Simulation summary

formula	symmetry	system	theory	remark	result
junction between In0.6875Al0.1875Ga0.125As and AlAs1−xSbx (x = 0.1875) on InP(001)	-	-	HSE06 with spin–orbit coupling	-	electron barrier from the first layer into the second 0.547 eV; hole barrier from the first layer into the second 0.150 eV; calculated first layer's gap 0.794 eV; calculated second layer's gap 1.491 eV
TiRhIr2Al4	R-3m, rhombohedral	-	r²SCAN	-	resistivity times mean free path along worst axis 21.6 ×10⁻¹⁶ Ω m²
GaN	-	Mg_Ga–v_Ga	HSE	Mg_Ga–v_Ga(+2) can rearrange into a lower defect; the host may rearrange around Mg_Ga–v_Ga(+2); the host may rearrange around Mg_Ga–v_Ga(+1); Mg_Ga–v_Ga can rearrange into a lower defect	transition level above valence band (+2/+1) 0.46 eV; transition level below conduction band (+2/+1) 2.73 eV
Ag8Ga	I4/mmm, tetragonal	point defect Ga_Ag^0 (next to 10 Ag and 2 Ga), 27-atom cell	HSE	-	density of states within about 0.4 eV of the Fermi level 0.239 states/eV per atom
FeCo2Ni	I-4m2, tetragonal	-1.6% biaxial strain in the (001) plane	LDA	-	calculated band gap 0.00 eV
Ti6Al2O	P-3m1, trigonal	-	PBEsol+DMFT	-	largest lasting moment of a d shell in the paramagnet 0.227 μB; largest instantaneous moment of a d shell 1.649 μB; mass enhancement of the quasiparticles 1.288
Y7Ga2Te2	Imm2, orthorhombic	-	r²SCAN+rVV10	-	shear modulus 35 GPa; Young's modulus 89 GPa
Ti4NO	I4_1md, tetragonal	-	HISS	-	calculated band gap 0.00 eV
Ti2TaZn	P4/mmm	-	r²SCAN	-	net moment 0.36 μB per atom
amorphous Ge17Se50Te33	-	-	r²SCAN+rVV10	a learned potential made the glass; this method failed its lab check; its conductivities tend to be low	Allen-Feldman thermal conductivity (100 K) 0.119 W/(m K); Allen-Feldman thermal conductivity (150 K) 0.124 W/(m K); Allen-Feldman thermal conductivity (200 K) 0.126 W/(m K); Allen-Feldman thermal conductivity (250 K) 0.127 W/(m K); Allen-Feldman thermal conductivity (400 K) 0.128 W/(m K); Allen-Feldman thermal conductivity (500 K) 0.129 W/(m K)
Zr2Ga3	Fdd2, orthorhombic	point defect v_Zr^0, Zr-rich	r²SCAN	-	unrelaxed formation energy 3.53 eV; change of net moment 0.0 μB
TiAl5	P2/m, monoclinic	spin-orbit: if heavy	anisotropic Eliashberg theory in r²SCAN	-	superconducting temperature by anisotropic Eliashberg theory in r2SCAN, with any correction for spin-orbit coupling 0.3 K
KBa4Np3O12	Im-3m, cubic	-	r²SCAN	-	energy above hull 40 meV/atom; cohesive energy 5.98 eV/atom; density 7.14 g/cm³; formation energy with spin-orbit coupling -3.200 eV/atom
ordered Hf0.5Zr0.5O2	Pc, monoclinic	v_O–v_Zr, an ordered alloy	r²SCAN	the host may rearrange around v_O–v_Zr(0); v_Zr can rearrange into a lower defect	binding energy (positive if they attract) (v_O(+2) + v_Zr(-2) → v_O–v_Zr(0)) 2.10 eV
CaMnO3	R-3, rhombohedral	-	r²SCAN+U	-	quadrupole coupling size (Mn) 11.9 MHz; highest NQR line (Mn) 3.57 MHz; field gradient Vzz (O) -6.42 ×10²¹ V/m²; field gradient's asymmetry (O) 0.69; quadrupole coupling size (O) 3.97 MHz; highest NQR line (O) 1.11 MHz
ZrNi6Ge6	P6/mmm, hexagonal	-	r²SCAN	-	states at the Fermi level 0.70 per eV per atom
CaPd4Ga2Al	R-3m	-	r²SCAN	-	permittivity at 633 nm (ε1) -8.5; permittivity at 633 nm (ε2) 10
AgScTe2	P3m1, trigonal	-	HSE	-	calculated band gap 1.30 eV
LiSrCrF6	P312, trigonal	-	r²SCAN+U	-	effective density of valence states at 300 K 2.2e+21 per cm³; distance to the next valence band of its spin 0.00 eV; distance to the valence top of the other spin 2.38 eV
YbRe2	P6_3/mmc, hexagonal	-	r²SCAN	-	log moment slope with log volume 2.63; hydrostatic bulk modulus 209 GPa
Er2CoGa8	P4/mmm, tetragonal	-	r²SCAN	-	colour CIELAB (L*) 84; colour CIELAB (a*) 0.00; colour CIELAB (b*) 1; colour CIELAB (C*) 1
La2Pd4Au2Ge	I4/mmm, tetragonal	-	HSE	-	calculated band gap 0.00 eV
monolayer SnS2 in contact with Pt3Sn(111)	-	-	r²SCAN+rVV10 with HSE06 band edges	this method failed a lab check: a barrier's change between two contacts, against spectra	electron barrier 0.20 eV; hole barrier 2.263 eV
Ba4Mo2TcO12	R-3m, rhombohedral	-	r²SCAN+U	-	shear modulus 61 GPa; Young's modulus 156 GPa
YAuS2	R-3m, rhombohedral	point defect Au_i, in the growth that favours it most	r²SCAN+rVV10 with HSE06 band edges	-	formation energy with Fermi level at valence band top (charge +2) 0.59 eV; formation energy with Fermi level at valence band top (charge +1) -0.12 eV; formation energy with Fermi level at valence band top (charge -1) 3.61 eV
Ba2La2O5	Pnma	-	HSE06 with spin-orbit coupling where it matters, at 300 K	-	density-of-states mass of the electrons in HSE06 0.52 mₑ
Ba2LaSbO6	R-3, rhombohedral	point defect Si_Sb	r²SCAN with HSE06 band edges	-	transition level above valence band (+3/+2) 0.12 eV; transition level below conduction band (+3/+2) 5.74 eV; transition level above valence band (+2/+1) 1.25 eV; transition level below conduction band (+2/+1) 4.61 eV; transition level above valence band (0/-1) 1.60 eV; transition level below conduction band (0/-1) 4.26 eV
HgSbAs	P3m1, trigonal	-	GGA-PBEsol	-	density of states within about 0.2 eV of the Fermi level 0.316 states/eV per atom; mean Fermi velocity 9.111 10⁵ m/s
Ru2Si3	P21/c	-	r²SCAN	-	net moment 0.00 μB per atom
PbVO2(SeO3)F	Pbca, orthorhombic	-	r²SCAN	-	electron density of states mass 18 m_e; effective density of conduction states at 300 K 1.9e+21 per cm³; distance to the next conduction band 0.00 eV; hole mass 4.1 m_e; hole density of states mass 3.2 m_e; effective density of valence states at 300 K 1.4e+20 per cm³
SrPd2GaSb	P4/nmm, tetragonal	-	r²SCAN	-	states at the Fermi level per eV per atom of its element (Sr 4d) 0.60; states at the Fermi level per eV per atom of its element (Pd 4d) 0.35; states at the Fermi level per eV per atom of its element (Ga 4s) 0.051; states at the Fermi level per eV per atom of its element (Ga 4p) 0.68; states at the Fermi level per eV per atom of its element (Sb 5s) 0.044; states at the Fermi level per eV per atom of its element (Sb 5p) 0.70
amorphous Sb23Ge9In5Se63	-	-	r²SCAN+rVV10	a learned potential made the glass	density 4.95 g/cm³